First-principles data

Zn3In2Te6 in C2; r2SCAN+rVV10; magnetic moment: 0.00 μB per formula unit